Rb2AgRhF6 (space group Fm-3m) was studied in r2SCAN+D3(BJ), where its volume of the conventional unit cell (Z = 4) equals 644.6 Å³.
La2Cu2GeSn (space group P-6m2) was studied in PET-OMat-S (machine-learned potential), where its unit cell volume equals 141.8 Å³ and its number of atoms in the cell equals 6.
Lu₂NbO₈Ta (space group No. 119) was studied in PBE, where its unit cell volume equals 344.5 Å³ and its number of formula units Z equals 2.
Within PW91, PtYZn (space group No. 107) is found to have a unit cell volume of 117.4 Å³ and a number of formula units Z of 2.
MgTe (space group No. 225) was studied in SevenNet-l3i5 (machine-learned potential), where its unit-cell volume equals 213.4 Å³ and its number of formula units Z equals 4.
Within PET-MAD-S 1.6 (machine-learned potential), Al₃AsSb₂ (space group No. 186) is found to have a unit cell volume of 327.6 Å³ and a number of formula units Z of 2.
Within PBEsol, MgRh₃V₂ (space group No. 123) is found to have a unit-cell volume (6 atoms) of 82.71 Å³ and a volume per atom of 13.78 Å³.
Si₆Ta₂W (space group No. 21) was studied in PBE, where its unit cell volume (Z = 2) equals 258.4 Å³.